LDA gives orthorhombic WTe3O12 (Pmm2) a unit cell volume of 179.5 Å³, a number of formula units Z of 1 and a volume per atom of 11.22 Å³.
HSE06 gives monoclinic Ag2In2S3Se (C2) a unit cell volume of 409.9 Å³ and a number of atoms in the cell of 16.
HSE06 gives trigonal WVN (P3m1) a conventional cell volume of 33.59 Å³ and a number of formula units Z of 1.
r2SCAN+rVV10 gives KAuI4 (I4/mcm) a conventional cell volume (24 atoms) of 962.4 Å³.
LAK predicts that rock-salt PbTe (Fm-3m) has a cell volume of 300.1 Å³ and a number of formula units Z of 4.
r2SCAN+U predicts that tetragonal CoF2 (I-42d) has a volume of the conventional unit cell (Z = 4) of 300.7 Å³ and a volume per atom of 25.06 Å³.
r²SCAN gives hexagonal Nd3Ni13B2 (P6/mmm) a unit cell volume (18 atoms) of 234.0 Å³ and a volume per atom of 13.00 Å³.
r²SCAN gives MnIr2 (Immm) a unit cell volume of 82.92 Å³ and a number of atoms in the cell of 6.